| crystal | symmetry | method | result |
|---|---|---|---|
| intermetallic WCo2 | I4/mmm, no. 139 | PET-OMat-S (machine-learned potential) | unit cell volume (Z = 2) 74.82 Å³ |
| CaCrO4 | I41/a | r²SCAN | volume of the conventional unit cell 295.2 Å³; number of formula units Z 4 |
| magnesium cadmium mercury sulfide MgCd2HgS4 | Amm2, no. 38 | PET-MAD-S 1.6 (machine-learned potential) | conventional cell volume 397.8 Å³; number of formula units Z 2; volume per atom 24.86 Å³ |
| sodium silver osmium bromide NaAgOsBr6 | P-31c, no. 163 | r²SCAN+rVV10 | volume of the conventional unit cell 483.3 Å³; number of atoms in the cell 18 |
| BiAlH6 | Fm-3m | GGA-PBEsol | volume of the unit cell 454.2 Å³; number of atoms in the cell 32; volume per atom 14.19 Å³ |
| NaBCl4 | I41/a, no. 88 | r²SCAN+rVV10 | volume of the unit cell 538.8 Å³; number of formula units Z 4 |
| intermetallic VNiSn | Cmcm, no. 63 | GGA-PBE | conventional cell volume (12 atoms) 184.0 Å³; volume per atom 15.33 Å³ |
| Rh2MoO6 | P42/mnm | HSE | unit cell volume 190.3 Å³; number of formula units Z 2; volume per atom 10.57 Å³ |
| silver zirconium indium carbide AgZr4InC2 | P-6m2, no. 187 | OFR2 | volume of the unit cell (8 atoms) 140.5 Å³; volume per atom 17.56 Å³ |
| barium strontium sulfide Ba5SrS6 | C2/m, no. 12 | r²SCAN+rVV10 | volume of the conventional unit cell (Z = 2) 761.5 Å³; volume per atom 31.73 Å³ |
| NiRuTaTe2 | P21 | r²SCAN+rVV10 | unit-cell volume (Z = 4) 407.6 Å³ |
| vanadium tungsten nitride V3W3N4 | P4mm, no. 99 | GGA-PBEsol | unit cell volume (10 atoms) 102.4 Å³ |
| copper sulfide CuS | P42/mmc, no. 131 | GGA-PBE | unit cell volume (4 atoms) 73.45 Å³; volume per atom 18.36 Å³ |
| intermetallic TiWPtCu | Pmmm, no. 47 | WC | unit-cell volume 57.36 Å³; number of formula units Z 1 |
| CsSnSb | P212121 | r²SCAN+rVV10 | unit-cell volume 1076 Å³; number of atoms in the cell 24 |
| NdFeAgSi3 | P-6m2 | GGA-PBE | unit cell volume (6 atoms) 98.77 Å³ |
| magnesium cadmium mercury selenide MgCdHg2Se4 | P3m1, no. 156 | r²SCAN-L | unit cell volume 232.1 Å³; number of formula units Z 1 |
| InGeP | P3m1, no. 156 | GGA-PBEsol | cell volume (Z = 2) 147.5 Å³ |
| Pb3GeSi10 | R3m, no. 160 | GGA-PBEsol | unit cell volume (hexagonal axes, Z = 3) 999.8 Å³ |
| lead bismuth telluride PbBiTe4 | R-3m, no. 166 | r²SCANh | cell volume (hexagonal axes) 1278 Å³; number of formula units Z 6 |
| scandium aluminum nitride ScAlN2 | I41/amd, no. 141 | r²SCAN+rVV10 | unit-cell volume 159.3 Å³; number of formula units Z 4 |
| Pt | - | r²SCAN | volume of the conventional unit cell (4 atoms) 61.16 Å³ |
| tantalum nickel silicide Ta5NiSi2 | I4/mcm, no. 140 | r²SCAN | unit-cell volume (32 atoms) 501.8 Å³; volume per atom 15.68 Å³ |
| CuCo11O11F | C2/m, no. 12 | r²SCAN+U | volume of the unit cell 944.6 Å³; number of atoms in the cell 96 |
| intermetallic Cs3Bi2 | C2/c, no. 15 | GGA-PBE | unit-cell volume (20 atoms) 1073 Å³; volume per atom 53.64 Å³ |
| GaSeBr | Pmn21 | r²SCAN+rVV10 | conventional cell volume 164.1 Å³; number of atoms in the cell 6; volume per atom 27.35 Å³ |
| GeCSi4 | P-1 | GGA-PBEsol | unit cell volume 200.1 Å³; number of formula units Z 2; volume per atom 16.67 Å³ |
| Sn3S2Se | P-3m1, no. 164 | r²SCAN | unit cell volume (Z = 1) 152.5 Å³; volume per atom 25.42 Å³ |
| intermetallic Rh4NiCu5 | P3m1, no. 156 | GGA-PBEsol | cell volume V (Z = 1) 123.6 Å³ |
| orthorhombic CsPbBr3 | - | BEEF-vdW | unit-cell volume (Z = 4) 834.3 Å³ |
| intermetallic CaGa4 | I4/mmm, no. 139 | MS-B86bl | volume of the conventional unit cell 205.2 Å³; number of atoms in the cell 10 |
| LuMo6AsS7 | P1, no. 1 | r²SCAN | cell volume 300.2 Å³; number of atoms in the cell 15 |